First-principles data

Q: What does DFT (r2SCAN) give for Zr₂Au₃Al₅ (Cmc2₁)?
A: The formation energy from the elements is -0.6 eV atom⁻¹.

Task: estimate the SOGGA11 result for ordered PbCd₂S₀.₅Se₂.₅ (P3m1).
Answer: formation energy from the elements -0.5 eV atom⁻¹

Q: What does DFT (r2SCAN) give for ordered K₀.₅Na₀.₅GaH₄ (R3̄m)?
A: The formation energy from the elements is -0.2 eV atom⁻¹.

Task: estimate the DFT (r2SCAN) result for Cd₂OS (Cmc2₁).
Answer: formation energy from the elements -0.9 eV atom⁻¹

Task: estimate the SevenNet-l3i5 (machine-learned potential) result for Ta₅WRu₆ (Immm).
Answer: formation energy from the elements -0.3 eV atom⁻¹

Q: What does DFT (r2SCAN) give for K₂NbF₇ (P2₁/c)?
A: The formation energy from the elements is -3.4 eV atom⁻¹.

Task: estimate the DFT (r2SCAN) result for ZnPtO₃ (R3̄).
Answer: formation energy from the elements -1.0 eV atom⁻¹

Q: What does r²SCAN+rVV10 give for Cs₃Np₃ZrSe₈ (R3̄m)?
A: The formation energy from the elements is -1.8 eV atom⁻¹.